Computed values

## MnAu2Sn (Fm-3m, No. 225)
DFT (PBEsol) results
volume of the conventional unit cell: 286.9 Å³
number of atoms in the cell: 16

## GeZrN2 (P-6m2, No. 187)
DFT (PBEsol) results
volume of the conventional unit cell: 49.29 Å³
number of formula units Z: 1

## YTeF (R-3m, No. 166)
HSE06 hybrid DFT results
volume of the conventional unit cell (hexagonal axes): 439.6 Å³
number of atoms in the cell: 18

## RbGdCdS3 (Cmcm)
r²SCAN+rVV10 results
volume of the conventional unit cell: 649.0 Å³
number of formula units Z: 4

## CsCuPdF6 (C2/c, No. 15)
r2SCAN meta-GGA results
volume of the conventional unit cell (Z = 4): 585.0 Å³
volume per atom: 16.25 Å³

## TiZr2VN4 (P4mm)
MACE-MPA-0 (machine-learned potential) results
volume of the conventional unit cell: 87.74 Å³
number of atoms in the cell: 8

## Na2IrB (Immm, No. 71)
r2SCAN meta-GGA results
volume of the conventional unit cell (Z = 2): 157.3 Å³

## Pb4C3Ge (Amm2, No. 38)
PET-MAD-S 1.6 (machine-learned potential) results
volume of the conventional unit cell: 353.3 Å³
number of atoms in the cell: 16

## indium orthoniobate (P2_1/c, No. 14)
DFT (PBE) results
volume of the conventional unit cell (Z = 2): 140.6 Å³

## RuAlCl6 (R-3m, No. 166)
rVV10 results
remark: not the ground state
volume of the conventional unit cell (hexagonal axes): 723.4 Å³
number of atoms in the cell: 24

## Pd2AuAl (P4/mmm, No. 123)
r²SCAN+SOC results
volume of the conventional unit cell: 60.47 Å³
number of formula units Z: 1

## fcc lanthanum(III) hydride
DFT (PBE) results
volume of the conventional unit cell (16 atoms): 172.8 Å³